DFT results

Q: What does DFT-r2SCAN give for AlRe2W (P63/mmc, no. 194)?
A: The magnetization M is 0.00 Bohr magnetons per atom.